Q: What does r2SCAN give for a randomly mixed alloy of (Gd0.75Y0.25)2BiO2 (I4/mmm)?
A: The mixing energy per atom (ΔE_mix) is 0.7 meV atom⁻¹, the interaction parameter Ω is 0.009 eV per shared site, the crystal density is 8.36 g/cm3 and the (V − V_Vegard)/V_Vegard is 0.2 %.